{"formula": "Rb₂KAgF₅", "sg": "#12", "xc": "DFT-r2SCAN", "energy of formation [eV/atom]": -2.37}
{"formula": "ZrNbO₃N", "sg": "#4", "xc": "DFT-r2SCAN", "energy of formation [eV/atom]": -2.81}
{"formula": "CsCl-type AgLa", "xc": "r2SCAN+SOC", "remark": "doubtful: it includes the strain energy of another functional's geometry", "energy of formation [eV/atom]": -0.28}
{"formula": "tellurite (tellurium dioxide)", "xc": "r2SCAN+rVV10", "energy of formation [eV/atom]": -1.11, "lab value": "formation enthalpy = -323 kJ/mol (orthorhombic)"}
{"formula": "Ca₂FeN₂", "sg": "#12", "xc": "DFT-r2SCAN", "remark": "not the ground state", "energy of formation [eV/atom]": -0.82}
{"formula": "fcc zinc", "case": "spin polarisation off", "xc": "DFT-r2SCAN", "energy of formation [eV/atom]": 0.03}
{"formula": "InSbTe₃", "sg": "#160", "xc": "r2SCAN+rVV10", "energy of formation [eV/atom]": -0.26}
{"formula": "CF₂O₃S₂", "sg": "#152", "xc": "r2SCAN+D3(BJ)", "energy of formation [eV/atom]": -0.99}
{"formula": "CsNa₂SbSe₃S", "sg": "#8", "xc": "PET-OMat-S (machine-learned potential)", "energy of formation [eV/atom]": -0.81}
{"formula": "Be₄ZnS₅", "sg": "#160", "xc": "TM", "remark": "doubtful: it includes the strain energy of another functional's geometry", "energy of formation [eV/atom]": -1.01}
{"formula": "Pd6SnPb", "sg": "Fm-3m", "xc": "PET-OMAD-S (machine-learned potential)", "energy of formation [eV/atom]": -0.42}
{"formula": "Ni8GaAs2", "sg": "Immm", "xc": "DFT-r2SCAN", "energy of formation [eV/atom]": -0.21}